Computed values

HfZrSi2O8 (space group P2)
functional: MACE-MPA-0 (machine-learned potential)
unit-cell volume (12 atoms): 137.5 Å³
volume per atom: 11.46 Å³

Hf2ZrN4 (space group Pnma)
functional: r²SCAN+rVV10
volume of the unit cell: 339.9 Å³
number of formula units Z: 4
volume per atom: 12.14 Å³

GeZrO4 (space group #123)
functional: SevenNet-l3i5 (machine-learned potential)
cell volume V: 63.04 Å³
number of atoms in the cell: 6

γ-CuI (space group #216)
functional: GGA-PBE
unit-cell volume (Z = 4): 228.0 Å³

fct FePt
functional: SevenNet-0 (machine-learned potential)
unit cell volume (Z = 1): 28.10 Å³

W2Mo4C5Si (space group #156)
functional: r²SCAN+SOC
unit-cell volume: 132.8 Å³
number of atoms in the cell: 12

TaNbCu2Al2 (space group Amm2)
functional: r²SCAN
volume of the conventional unit cell: 346.6 Å³
number of atoms in the cell: 24

ZrSn2S4Se2 (space group C2/m)
functional: r²SCAN+rVV10
cell volume V (Z = 2): 437.3 Å³